DFT results

We ran DFT-r2SCAN on Ba₂RhAgGa intermetallic (P4/nmm, #129) and found that its CIELAB lightness L* is 72, its CIELAB red-green coordinate a* is -3, its color parameter b* is 9 and its CIELAB chroma C* is 9.
We ran DFT-r2SCAN on the 99Ru Mössbauer spectrum of TiRuOsGe (F-43m) and found that its Ru Mössbauer shift δ (w.r.t. Ru metal) is -0.50 mm/s and its quadrupolar coupling constant at the Ru nucleus is 0.00 mm/s.
When B2 CoHf (Pm3̄m, #221) is calculated with DFT-r2SCAN, the magnitude of the Hf spin magnetic moment with spin-orbit coupling is 0.18 μ_B, the magnitude of the Co spin magnetic moment with spin-orbit coupling is 1.44 μ_B and the net spin magnetic moment including spin–orbit interaction is 0.98 μB per formula unit.
We ran r2SCAN with HSE06's shift on a-Te₄₃Sb₃₉As₁₈ (remark: a learned potential made the glass; this method failed a lab check: Tauc gap, between like materials) and found that its theoretical Tauc gap is 0.605 eV.
When TiZnCu₂S₂Se₂ (P1, #1) is calculated with DFT-PBEsol (remark: doubtful), the directionally averaged hole effective mass (harmonic mean) is 0.700 mₑ.
When TiMo11 (Cmmm) is calculated with DFT-r2SCAN (remark: metallic, and in good metals electrons carry most of the heat), the bulk modulus divided by modulus of rigidity is 2.22, the speed of sound (longitudinal) is 6.50 km s⁻¹, the shear sound velocity is 3.45 km s⁻¹, the average elastic wave velocity v_m is 3.86 km s⁻¹, the Debye temperature (Θ_D) is 460 K and the minimal lattice thermal conductivity (k_min) is 1.2 W/(m K).
When NaMn₃V₄O₁₂ (sodium manganese vanadium oxide) (C2/m, #12) is calculated with DFT-HSE06, the largest absolute integrated magnetization in any Mn atomic sphere is 3.69 μ_B and the largest absolute integrated magnetization in any V atomic sphere is 1.19 μ_B.
When CsRa₂Ni₂F₉ (cesium radium nickel fluoride) (R3m, #160) is calculated with r2SCAN+U, the electron density-of-states effective mass is 14 mₑ, the N_C (300 K) is 1.4e+21 per cm³, the energy offset of the next same-spin conduction band is 0.05 eV, the energy of the opposite-spin conduction band minimum above the CBM is 0.02 eV, the effective hole mass is 49 mₑ and the DOS effective mass m*_DOS (holes) is 19 mₑ.